First-principles data

Compound & Space group & System & Theory & Remark & Result \\
\hline
CsTh2(PO4)3(2 0 -1) & C2/c & O-terminated, with O and O beneath, from the bulk band edges & DFT-r2SCAN & - & surface electron affinity χ 1.97 eV \\
Sc4O4S3 & Amm2 & (100) surface, ending in half a plane of ScO over S, from the bulk band edges & DFT-HSE06 & - & surface electron affinity χ 3.16 eV \\
AgBSe2(1 1 0) & I-42d & film 10.0 angstroms in thickness & TM & - & surface electron affinity χ 3.67 eV \\
Ge2TeS & P21/m & (001) surface, ending in Te over Ge, from the bulk band edges & DFT-r2SCAN & - & surface electron affinity χ 4.06 eV \\
As2S5(1 0 0) & Fdd2 & terminated by S (out of AsS), with As (out of AsS) and S beneath, from the bulk band edges & r2SCAN+rVV10 & - & surface electron affinity χ 3.79 eV \\
beta-NiB4O7(1 1 0) & - & BO-terminated, with 3 O beneath, from the bulk band edges & r2SCAN+U & - & surface electron affinity χ 3.84 eV \\
Y2PtAs2 & - & (11-20) thin film, around 8 Å in thickness, indices relative to the ordered structure's axes & DFT-HSE06 & doubtful: this k-mesh is coarse for a metal & electron affinity χ 3.58 eV \\
Ge4SeS3 & P-1 & (001) surface, ending in 2 Ge over SeS, from the bulk band edges & DFT-HSE06 & - & surface electron affinity χ 3.44 eV \\